formula  symmetry  method  CIE L*  colour parameter a*  CIE b*  C* value in CIELAB color space
Nd₃Ni₁₃B₂  P6/mmm  r²SCAN  83  0.00  5  5
PdSnP  P2₁/c  r²SCAN  79  -1  1  1
Zr₆MoIn  R-3  r²SCAN  81  -1  3  4
MgZr₂Pd₂Zn₂  C2/m  r²SCAN  79  1  7  7
MgPtCu₂  I-4m2  r²SCAN  83  0.00  6  6
Ir₂CuSi  Fm-3m  r²SCAN  76  -1  0.00  1
ReTcO₆  Fm-3m  r²SCAN  42  11  -37  38
CaPdZn₄  F-43m  r²SCAN  85  -2  8  8
Y₃Cu₂Si₃  Cmcm  r²SCAN  73  1  6  6
Ti₄ZnInC₂  P-6m2  r²SCAN  73  -1  -1  2
Ti₃MoPd₂  Cmmm  r²SCAN  81  -4  2  4
ZrCo₄Ni  F-43m  r²SCAN  80  3  -4  5